r2SCAN+U predicts that Mn2NiO6 (P-31m) has a phonon entropy S_ph(50 K) of 4.5 J/(mol K), a phonon entropy S_ph(100 K) of 25.2 J/(mol K), a phonon entropy S_ph(200 K) of 85.5 J/(mol K), a phonon entropy S_ph(298 K) of 144.0 J/(mol K), a phonon entropy S_ph(600 K) of 276.3 J/(mol K) and a phonon entropy S_ph(1000 K) of 385.2 J/(mol K). r2SCAN gives SnFeCu2S4 (P-42m) a phonon entropy S_ph(50 K) of 29.6 J/(mol K), a phonon entropy S_ph(100 K) of 85.6 J/(mol K), a phonon entropy S_ph(200 K) of 181.6 J/(mol K), a phonon entropy S_ph(298 K) of 251.2 J/(mol K), a phonon entropy S_ph(600 K) of 384.0 J/(mol K) and a phonon entropy S_ph(1000 K) of 484.0 J/(mol K).